formula	space group	theory	remark	result
Ge$_{44}$In$_{11}$Se$_{27}$Te$_{18}$ glass	-	r²SCAN+rVV10	a learned potential made the glass	dens. 5.32 g cm⁻³
orthorhombic Ni$_{2}$O$_{5}$P	Pnma	r²SCAN+U	-	mass per unit volume 4.59 g cm⁻³
tetragonal In$_{4}$CdP$_{4}$Se	I$\bar{4}$	r²SCAN+rVV10	-	mass per unit volume 4.92 g cm⁻³; E$_{hull}$ (compound itself excluded from the hull) 45 meV atom⁻¹; atomisation energy per atom 3.26 eV/atom
amorphous Ge39Se30.5Te30.5	-	a learned potential	-	ρ$_{mass}$ 4.826 g cm⁻³; number density 31.822 atoms/nm³; MCN 2.824
trigonal Al$_{6}$Ir$_{12}$HfSc$_{5}$	P$\bar{3}$m1	r2SCAN	-	mass per unit volume 13.22 g cm⁻³; E$_{hull}$ (compound itself excluded from the hull) 14 meV atom⁻¹; atomisation energy per atom 6.64 eV/atom; DOS(E$_{F}$) 0.30 per eV per atom
rhombohedral Ru$_{2}$O$_{3}$	R$\bar{3}$c	r2SCAN	-	mass per unit volume 7.94 g cm⁻³; atomisation energy per atom 5.15 eV/atom; DOS(E$_{F}$) 0.415 per eV per atom
tetragonal PdCo$_{8}$	I4/mmm	r2SCAN	-	mass per unit volume 9.38 g cm⁻³; atomisation energy per atom 4.62 eV/atom; DOS(E$_{F}$) 0.69 per eV per atom
orthorhombic ReW$_{3}$	Cmmm	r2SCAN	-	mass per unit volume 19.60 g cm⁻³; E$_{hull}$ (compound itself excluded from the hull) 62 meV atom⁻¹; atomisation energy per atom 7.80 eV/atom; DOS(E$_{F}$) 0.67 per eV per atom
BaEu6H2Si3B6O26	P6mm	r2SCAN	-	mass per unit volume 5.61 g cm⁻³
tetragonal CdRh$_{2}$Fe	P4/mmm	r2SCAN	-	mass per unit volume 10.48 g cm⁻³; E$_{hull}$ (compound itself excluded from the hull) 0 meV atom⁻¹; atomisation energy per atom 4.39 eV/atom; DOS(E$_{F}$) 0.28 per eV per atom
tetragonal FeSrAsO	I$\bar{4}$m2	r2SCAN	-	mass per unit volume 5.42 g cm⁻³; E$_{hull}$ (compound itself excluded from the hull) 115 meV atom⁻¹; atomisation energy per atom 4.48 eV/atom; DOS(E$_{F}$) 0.26 per eV per atom
Ba2InNbO6	Fm-3m	r2SCAN	-	mass per unit volume 6.70 g cm⁻³; E$_{hull}$ (compound itself excluded from the hull) -61 meV atom⁻¹; atomisation energy per atom 5.90 eV/atom